We ran r2SCAN+rVV10 on MoW3Te8 (Imm2) (+2% biaxial strain in the (010) plane, other dimensions held) and found that its electron band mass is 0.55 m_0.
When an ultrathin sheet of tin gold fluoride SnAu2F8 (P-1) (2 layers) is calculated with DFT (LDA), the electron band mass is 2.38 m_0.
When In2TeS (Pmn21) is calculated with AK13 (remark: doubtful), the electron band mass is 0.25 m_0.
We ran r2SCAN+rVV10 on C12H12N2Te2 (P-1) (at 6 GPa) and found that its electron band mass is 0.69 m_0.
We ran DFT (PBEsol) on Na5AuAs2 (R-3m) and found that its electron band mass is 0.48 m_0.
When the chromium niobium molybdenum oxide CrNbMoO6 (C2/c) is calculated with r2SCAN+U, the electron band mass is 2.50 m_0.
We ran WC on the tantalum cobalt silicide TaCoSi (F-43m) and found that its electron band mass is 1.47 m_0.
When NaCa2AsO (P4/mmm) is calculated with DFT (r2SCAN), the electron band mass is 0.29 m_0.
We ran DFT (r2SCAN) on KNa2P3O9 (P-1) and found that its electron band mass is 0.53 m_0.
We ran DFT (r2SCAN) on zinc metaborate (ZnB2O4) (C2/c) and found that its electron band mass is 0.57 m_0.
We ran DFT (r2SCAN) on Li2SiSe3 (Cc) (remark: doubtful) and found that its electron band mass is 1.24 m_0.
When SrLaFeRuO6 (Pc) is calculated with r2SCAN+U, the electron band mass is 4.30 m_0.
We ran rVV10 on AsS2 (C2) and found that its electron band mass is 0.57 m_0.
We ran DFT (r2SCAN) on SrGa2(SeO3)4 (P-1) and found that its electron band mass is 3.00 m_0.
When Sn2GeSe3 (P3m1) is calculated with r2SCAN+rVV10, the electron band mass is 0.16 m_0.
We ran r2SCAN+rVV10 on the potassium tin bromide K2SnBr4 (P21212) and found that its electron band mass is 0.73 m_0.
We ran DFT (PBEsol) on Cu2ZnSiSSe3 (Cc) and found that its electron band mass is 0.11 m_0.
We ran DFT (r2SCAN) on CdPb3S2Se2 (Pmm2) (remark: doubtful: the gap is so narrow that the bands may be inverted) and found that its electron band mass is 0.27 m_0.
We ran HSE06+D3(BJ) on C18H16N4O2 (P-1) (remark: doubtful) and found that its electron band mass is 4.39 m_0.
We ran v2-sregTM on Cs3RbS2 (P-4m2) and found that its electron band mass is 0.36 m_0.
When the strontium zirconium nitride SrZr4N6 (Cmcm) is calculated with DFT (r2SCAN), the electron band mass is 0.85 m_0.
We ran r2SCAN+U+rVV10 on TlFe2AuBr8 (P-1) and found that its electron band mass is 21.00 m_0.
When Cd2Si2PAs3 (C2) is calculated with r2SCAN+SOC, the electron band mass is 0.13 m_0.
When 4H-SiC (P63mc) is calculated with DFT (r2SCAN), the electron band mass is 0.36 m_0. In experiments on it, the electron mass is 0.4 m_e (4H, per valley with 3 valleys, used for Richardson constant on (0001)).
When the magnesium manganese selenide Mg2MnSe3 (Imm2) is calculated with r2SCAN+rVV10, the electron band mass is 0.58 m_0.
We ran DFT (PBEsol) on the cadmium strontium oxide CdSr2O3 (C2/c) and found that its electron band mass is 0.29 m_0.
When Rb2Hg2PdBr8 (C2/m) is calculated with r2SCAN+rVV10, the electron band mass is 1.70 m_0.
When the calcium yttrium silver selenide CaYAgSe3 (Cmcm) is calculated with DFT (r2SCAN), the electron band mass is 0.81 m_0.
When the magnesium zinc oxide MgZn4O5 (I-4m2) is calculated with PBEsol+U, the electron band mass is 0.25 m_0.
When Hf2Sn3S2Se8 (P3m1) is calculated with r2SCAN+D3(BJ), the electron band mass is 0.54 m_0.
When CsPdO6I (P312) is calculated with MN12-L (remark: doubtful), the electron band mass is 2.02 m_0.
When CH7N7O4 (Pc) (-3% biaxial strain in the (001) plane, other dimensions held) is calculated with HSE06+D3(BJ) (remark: doubtful: the cell isn't fully relaxed), the electron band mass is 5.46 m_0.